First-principles data

compound  space group  method  result
elemental bismuth (Bi)  Cmcm  r²SCAN+rVV10  Im ε$_{inter}$ at ħω = 3 eV 9.8; Im ε$_{inter}$ at ħω = 5 eV 2.5
intermetallic ZrNiZn  P-62m  DFT (r2SCAN)  Im ε$_{inter}$ at ħω = 0.5 eV 102; Im ε$_{inter}$ at ħω = 0.75 eV 40; Im ε$_{inter}$ at ħω = 1 eV 26; Im ε$_{inter}$ at ħω = 1.25 eV 19; Im ε$_{inter}$ at ħω = 1.5 eV 17; Im ε$_{inter}$ at ħω = 2 eV 28
Hg$_2$GaBr (mercury gallium bromide)  P2$_1$/m  r²SCAN+rVV10  Im ε$_{inter}$ at ħω = 0.5 eV 11; Im ε$_{inter}$ at ħω = 0.75 eV 4.3; Im ε$_{inter}$ at ħω = 1 eV 1.2; Im ε$_{inter}$ at ħω = 1.25 eV 0.43; Im ε$_{inter}$ at ħω = 1.5 eV 1.4; Im ε$_{inter}$ at ħω = 2 eV 18
intermetallic Au$_5$Bi  Cmmm  DFT (r2SCAN)  Im ε$_{inter}$ at ħω = 3 eV 9.5; Im ε$_{inter}$ at ħω = 5 eV 5.9
intermetallic PdPt$_4$Zn$_5$  P4/mmm  DFT (r2SCAN)  Im ε$_{inter}$ at ħω = 0.5 eV 18; Im ε$_{inter}$ at ħω = 0.75 eV 14; Im ε$_{inter}$ at ħω = 1 eV 15; Im ε$_{inter}$ at ħω = 1.25 eV 12; Im ε$_{inter}$ at ħω = 1.5 eV 13; Im ε$_{inter}$ at ħω = 2 eV 13
Cu$_2$AlGeS$_4$  I-42m  DFT (r2SCAN)  Im ε$_{inter}$ at ħω = 3 eV 1.8; Im ε$_{inter}$ at ħω = 5 eV 6.9
Re$_3$P$_4$ (rhenium phosphide)  C2/m  DFT (r2SCAN)  Im ε$_{inter}$ at ħω = 3 eV 13; Im ε$_{inter}$ at ħω = 5 eV 15
MgNiSi$_3$ (magnesium nickel silicide)  Cmmm  DFT (r2SCAN)  Im ε$_{inter}$ at ħω = 3 eV 19; Im ε$_{inter}$ at ħω = 5 eV 10
Sr2PdAl6  P-3m1  DFT (r2SCAN)  Im ε$_{inter}$ at ħω = 0.5 eV 66; Im ε$_{inter}$ at ħω = 0.75 eV 61; Im ε$_{inter}$ at ħω = 1 eV 45; Im ε$_{inter}$ at ħω = 1.25 eV 39; Im ε$_{inter}$ at ħω = 1.5 eV 28; Im ε$_{inter}$ at ħω = 2 eV 18
SrRh$_3$Ge$_2$ (strontium rhodium germanide)  P6/mmm  DFT (r2SCAN)  Im ε$_{inter}$ at ħω = 0.5 eV 36; Im ε$_{inter}$ at ħω = 0.75 eV 15; Im ε$_{inter}$ at ħω = 1 eV 12; Im ε$_{inter}$ at ħω = 1.25 eV 15; Im ε$_{inter}$ at ħω = 1.5 eV 26; Im ε$_{inter}$ at ħω = 2 eV 19
Nb$_3$V$_3$Sb$_2$ (niobium vanadium antimonide)  Pmm2  DFT (r2SCAN)  Im ε$_{inter}$ at ħω = 0.5 eV 85; Im ε$_{inter}$ at ħω = 0.75 eV 55; Im ε$_{inter}$ at ħω = 1 eV 42; Im ε$_{inter}$ at ħω = 1.25 eV 46; Im ε$_{inter}$ at ħω = 1.5 eV 38; Im ε$_{inter}$ at ħω = 2 eV 32
intermetallic Hf$_3$Fe$_2$Zn$_3$  P-62m  DFT (r2SCAN)  Im ε$_{inter}$ at ħω = 3 eV 15; Im ε$_{inter}$ at ħω = 5 eV 7.1
Hf$_2$ZrInB (hafnium zirconium indium boride)  P4/mmm  DFT (r2SCAN)  Im ε$_{inter}$ at ħω = 0.5 eV 0.65; Im ε$_{inter}$ at ħω = 0.75 eV 0.83; Im ε$_{inter}$ at ħω = 1 eV 3.0; Im ε$_{inter}$ at ħω = 1.25 eV 8.3; Im ε$_{inter}$ at ħω = 1.5 eV 12; Im ε$_{inter}$ at ħω = 2 eV 18
Ni2Sb3Te  Pm  DFT (r2SCAN)  Im ε$_{inter}$ at ħω = 0.5 eV 40; Im ε$_{inter}$ at ħω = 0.75 eV 25; Im ε$_{inter}$ at ħω = 1 eV 23; Im ε$_{inter}$ at ħω = 1.25 eV 27; Im ε$_{inter}$ at ħω = 1.5 eV 31; Im ε$_{inter}$ at ħω = 2 eV 30
intermetallic Rh$_2$IrIn$_3$  Cmmm  DFT (r2SCAN)  Im ε$_{inter}$ at ħω = 0.5 eV 31; Im ε$_{inter}$ at ħω = 0.75 eV 26; Im ε$_{inter}$ at ħω = 1 eV 22; Im ε$_{inter}$ at ħω = 1.25 eV 19; Im ε$_{inter}$ at ħω = 1.5 eV 17; Im ε$_{inter}$ at ħω = 2 eV 16
intermetallic La$_6$Mg$_2$CoRu  Fm-3m  DFT (r2SCAN)  Im ε$_{inter}$ at ħω = 3 eV 12; Im ε$_{inter}$ at ħω = 5 eV 5.3
intermetallic CeCoIn$_5$  P4/mmm  DFT (r2SCAN)  Im ε$_{inter}$ at ħω = 0.5 eV 60; Im ε$_{inter}$ at ħω = 0.75 eV 43; Im ε$_{inter}$ at ħω = 1 eV 42; Im ε$_{inter}$ at ħω = 1.25 eV 38; Im ε$_{inter}$ at ħω = 1.5 eV 34; Im ε$_{inter}$ at ħω = 2 eV 28
Ni$_{12}$B$_5$As  Immm  DFT (r2SCAN)  Im ε$_{inter}$ at ħω = 3 eV 9.6; Im ε$_{inter}$ at ħω = 5 eV 7.7
CuAu6Al2  Fmmm  DFT (r2SCAN)  Im ε$_{inter}$ at ħω = 0.5 eV 57; Im ε$_{inter}$ at ħω = 0.75 eV 43; Im ε$_{inter}$ at ħω = 1 eV 25; Im ε$_{inter}$ at ħω = 1.25 eV 17; Im ε$_{inter}$ at ħω = 1.5 eV 14; Im ε$_{inter}$ at ħω = 2 eV 9.4
Sr3Pd7Cu2  R-3m  DFT (r2SCAN)  Im ε$_{inter}$ at ħω = 0.5 eV 28; Im ε$_{inter}$ at ħω = 0.75 eV 19; Im ε$_{inter}$ at ħω = 1 eV 25; Im ε$_{inter}$ at ħω = 1.25 eV 40; Im ε$_{inter}$ at ħω = 1.5 eV 30; Im ε$_{inter}$ at ħω = 2 eV 22
intermetallic La$_3$YRu$_2$  C2/m  DFT (r2SCAN)  Im ε$_{inter}$ at ħω = 3 eV 19; Im ε$_{inter}$ at ħω = 5 eV 7.4
AuGa  Cmcm  DFT (r2SCAN)  Im ε$_{inter}$ at ħω = 0.5 eV 25; Im ε$_{inter}$ at ħω = 0.75 eV 29; Im ε$_{inter}$ at ħω = 1 eV 27; Im ε$_{inter}$ at ħω = 1.25 eV 25; Im ε$_{inter}$ at ħω = 1.5 eV 22; Im ε$_{inter}$ at ħω = 2 eV 21
intermetallic MgSn  Pmmn  DFT (r2SCAN)  Im ε$_{inter}$ at ħω = 3 eV 16; Im ε$_{inter}$ at ħω = 5 eV 2.7
intermetallic LaRh$_2$Al$_2$  P4/nmm  DFT (r2SCAN)  Im ε$_{inter}$ at ħω = 3 eV 13; Im ε$_{inter}$ at ħω = 5 eV 5.8